First-principles data

According to r²SCAN, CaAs₂O₆ (P3̄1m) has an electron density-of-states effective mass of 0.49 mₑ, an electron effective mass in the lightest direction of 0.44 mₑ, a largest principal value of the conduction-band effective mass tensor of 0.67 mₑ, a vertical energy gap from the conduction band edge to the next band up of 1.74 eV, a hole density-of-states effective mass of 17.86 mₑ and a hole effective mass in the lightest direction of 3.76 mₑ. At the r²SCAN level, MgZn2TeO6 (R3) shows an electron density-of-states effective mass of 0.311 mₑ, an electron effective mass in the lightest direction of 0.313 mₑ, a largest principal value of the conduction-band effective mass tensor of 0.321 mₑ, a vertical energy gap from the conduction band edge to the next band up of 4.38 eV, a hole density-of-states effective mass of 18.413 mₑ and a hole effective mass in the lightest direction of 3.219 mₑ. At the r2SCAN+rVV10 level, indium selenide chloride (InSeCl) (Pmmn) shows an electron density-of-states effective mass of 0.32 mₑ, an electron effective mass in the lightest direction of 0.27 mₑ, a largest principal value of the conduction-band effective mass tensor of 0.45 mₑ, a vertical energy gap from the conduction band edge to the next band up of 0.28 eV, a hole density-of-states effective mass of 1.95 mₑ and a hole effective mass in the lightest direction of 0.25 mₑ. According to r²SCAN, CuHgSi3As5 (P1) has an electron density-of-states effective mass of 0.18 mₑ, an electron effective mass in the lightest direction of 0.10 mₑ, a largest principal value of the conduction-band effective mass tensor of 0.35 mₑ, a vertical energy gap from the conduction band edge to the next band up of 1.45 eV, a hole density-of-states effective mass of 0.52 mₑ and a hole effective mass in the lightest direction of 0.13 mₑ. According to r²SCAN, AgNbO3 (R3c) has an electron density-of-states effective mass of 5.78 mₑ, an electron effective mass in the lightest direction of 0.97 mₑ, a largest principal value of the conduction-band effective mass tensor of 1.57 mₑ, a vertical energy gap from the conduction band edge to the next band up of 0.00 eV, a hole density-of-states effective mass of 8.51 mₑ and a hole effective mass in the lightest direction of 2.37 mₑ. At the r²SCAN level, Ba₂BiPaO₆ (R3̄) shows an electron density-of-states effective mass of 40.24 mₑ, a vertical energy gap from the conduction band edge to the next band up of 0.44 eV, a hole density-of-states effective mass of 2.05 mₑ, a hole effective mass in the lightest direction of 0.97 mₑ, a highest hole effective mass in any crystal direction of 1.02 mₑ and a splitting between the top two valence bands at the VBM of 1.33 eV. At the r²SCAN level, Sr₂Mn₂SbAsF₂ (P4mm) shows an electron density-of-states effective mass of 3.29 mₑ, an electron effective mass in the lightest direction of 2.31 mₑ, a largest principal value of the conduction-band effective mass tensor of 13.71 mₑ, a vertical energy gap from the conduction band edge to the next band up of 0.04 eV, a hole density-of-states effective mass of 2.39 mₑ and a hole effective mass in the lightest direction of 0.33 mₑ. At the r2SCAN+D4 level, Ga4P3SCl (Pca21) shows an electron density-of-states effective mass of 3.63 mₑ, a minimum interband spacing to the next-higher band over near-edge electron states of 0.00 eV, an electron effective mass in the lightest direction of 0.55 mₑ, a largest principal value of the conduction-band effective mass tensor of 21.25 mₑ, a vertical energy gap from the conduction band edge to the next band up of 0.05 eV and a hole density-of-states effective mass of 1.06 mₑ.